Q: What does DFT-r2SCAN give for Na₂GeO₃ (Cmc2₁)?
A: The square root of the a-axis mean-square displacement of O at 298 K is 0.104 Å, the root mean square displacement (RMSD) of O along the crystallographic b axis at 298 K is 0.103 Å and the root-mean-square displacement of oxygen along the c axis at 298 K is 0.101 Å.

Task: estimate the DFT-r2SCAN result for Zr5Ir3 (P63/mcm).
Answer: root-mean-square displacement of zirconium along the c axis at 298 K 0.073 Å, root-mean-square displacement of zirconium perpendicular to the c axis at 298 K 0.082 Å, root-mean-square displacement of iridium along the c axis at 298 K 0.091 Å and root-mean-square displacement of iridium perpendicular to the c axis at 298 K 0.073 Å

Q: What does DFT-r2SCAN give for Zr9S2 (I41/amd)?
A: The root-mean-square displacement of zirconium along the c axis at 298 K is 0.077 Å, the root-mean-square displacement of zirconium perpendicular to the c axis at 298 K is 0.076 Å, the root-mean-square displacement of sulfur along the c axis at 298 K is 0.070 Å and the root-mean-square displacement of sulfur perpendicular to the c axis at 298 K is 0.078 Å.

Q: What does DFT-r2SCAN give for YNiGe₃ (Cmmm)?
A: The square root of the a-axis mean-square displacement of Ge at 298 K is 0.088 Å, the root mean square displacement (RMSD) of Ge along the crystallographic b axis at 298 K is 0.068 Å and the root-mean-square displacement of germanium along the c axis at 298 K is 0.098 Å.